Computed values

## Pb7Gd3 (Cmmm, no. 65)
DFT (PBEsol) results
cell volume V: 556.6 Å³
number of atoms in the cell: 20

## C5H10N2O2 (P2_1/c, no. 14)
r2SCAN+rVV10 results
volume of the conventional unit cell: 647.5 Å³
number of atoms in the cell: 76

## Cu2Ba4S5O (C2/m, no. 12)
SevenNet-0 (machine-learned potential) results
cell volume (Z = 2): 622.5 Å³
volume per atom: 25.94 Å³

## AsZrN2Cl (I-4m2, no. 119)
SevenNet-l3i5 (machine-learned potential) results
volume of the unit cell: 166.6 Å³
number of formula units Z: 2
volume per atom: 16.66 Å³

## In2Cu2AgNi3 (Pmm2, no. 25)
revPBE results
conventional cell volume: 117.8 Å³
number of atoms in the cell: 8
volume per atom: 14.73 Å³

## Rb2CrH5 (P4/mmm)
r2SCAN+rVV10 results
remark: not the ground state
unit-cell volume: 141.5 Å³
number of atoms in the cell: 8

## Ge2SnS2Te (P-3m1, no. 164)
PET-OMAD-S (machine-learned potential) results
cell volume (6 atoms): 136.4 Å³
volume per atom: 22.74 Å³

## TaPt3 (Pm-3m)
DFT-LDA results
conventional cell volume (4 atoms): 60.58 Å³

## CdKAs (P4/nmm, no. 129)
r2SCAN meta-GGA results
cell volume: 165.5 Å³
number of formula units Z: 2

## CF5Cl (Pm, no. 6)
rev-vdW-DF2 results
cell volume (Z = 1): 124.6 Å³
volume per atom: 17.80 Å³

## Zn5S2Te3 (R3m, no. 160)
PET-OMat-S (machine-learned potential) results
cell volume (hexagonal axes): 772.3 Å³
number of formula units Z: 3

## Au2La (Imma, no. 74)
DFT (PBEsol) results
cell volume V (12 atoms): 275.4 Å³

## 2H-molybdenum diselenide
rVV10 results
unit-cell volume: 128.6 Å³
number of formula units Z: 2

## platinum silicide (P6_3mc, no. 186)
PET-MAD-S 1.6 (machine-learned potential) results
remark: doubtful: it relaxed to a cell whose proportions differ from the given one's by over 8%
unit cell volume (4 atoms): 78.51 Å³

## CoCuSr4N4 (C2/m, no. 12)
DFT (PBEsol) results
unit cell volume (Z = 2): 352.8 Å³

## In2GaBP4 (Amm2, no. 38)
DFT-LDA results
cell volume (Z = 2): 316.0 Å³

## TaLi2SbO6 (Pnn2, no. 34)
r2SCAN meta-GGA results
cell volume V: 221.8 Å³
number of formula units Z: 2

## Pd2CaBaO5 (P2_1, no. 4)
r2SCAN meta-GGA results
volume of the unit cell: 269.5 Å³
number of formula units Z: 2
volume per atom: 14.97 Å³

## Y2GaSe (Cmcm)
r2SCAN meta-GGA results
volume of the conventional unit cell: 381.8 Å³
number of formula units Z: 4

## TaVO4 (P2_1/c, no. 14)
DFT-LDA results
conventional cell volume: 127.1 Å³
number of formula units Z: 2

## AuMn31N32 (I4/mmm, no. 139)
r2SCAN meta-GGA results
cell volume V: 1196 Å³
number of formula units Z: 2
volume per atom: 9.340 Å³

## MgSc4Al5 (P4/mmm)
PET-OMAD-S (machine-learned potential) results
unit cell volume (Z = 1): 188.0 Å³

## GaMn7N2 (P4/mmm, no. 123)
r2SCAN meta-GGA results
cell volume V (Z = 1): 125.0 Å³
volume per atom: 12.50 Å³

## Cs3TeF (Pm-3m, no. 221)
DFT (PBEsol) results
unit-cell volume (Z = 1): 189.7 Å³

## MoWSe4 (Pm, no. 6)
HSE06+D3 results
unit-cell volume (6 atoms): 113.4 Å³

## Ga2Ru3Mn (P-3m1, no. 164)
DFT-LDA results
unit cell volume (6 atoms): 76.84 Å³

## cubic silicon hexaboride
PET-OMat-S (machine-learned potential) results
volume of the unit cell (Z = 1): 71.09 Å³

## LiPd2Sn (Fm-3m)
DFT (PBEsol) results
cell volume V: 245.3 Å³
number of formula units Z: 4

## Cs3BrCl2 (P-3m1, no. 164)
DFT (PBEsol) results
conventional cell volume (Z = 1): 212.1 Å³
volume per atom: 35.35 Å³

## AlGaB2P4 (Amm2, no. 38)
r2SCAN meta-GGA results
volume of the conventional unit cell: 252.5 Å³
number of formula units Z: 2

## Al4P2AsSb (Amm2, no. 38)
GFN1-xTB (tight binding) results
unit cell volume: 355.4 Å³
number of formula units Z: 2

## nickel antimonide (F-43m, no. 216)
DFT (PBEsol) results
unit-cell volume (Z = 4): 177.3 Å³